Simulation summary

RPBE gives a (001) slab of As2Pd3Se4 [Pbca, orthorhombic] (slab: large) (remark: relaxed again to a volume 9% larger than its try's) an energy of adsorption of OH (GGA-RPBE) of 1.25 eV, an energy of adsorption of OOH (GGA-RPBE) of 4.36 eV and a RPBE adsorption energy difference (OH minus OOH) of -3.1 eV.